{"compound": "PtRuTa₂", "space_group": "#65", "system": "+1.6% axial strain in the [001] direction", "method": "r2SCAN", "longest distance from Pt to its first shell of neighbours [Å]": 2.935, "mean transverse strain [%]": -0.550}